{"compound": "Nd4ZnTe3", "space_group": "Cmmm", "method": "r2SCAN+rVV10", "compression modulus [GPa]": 60}